PbSi₃Ge₄ (P3m1) by DFT-r2SCAN -> unit cell volume 188.7 Å³, number of atoms in the cell 8
pyrite-type CdSe₂ (Pa3̄) by r²SCAN+rVV10 -> unit cell volume (12 atoms) 292.7 Å³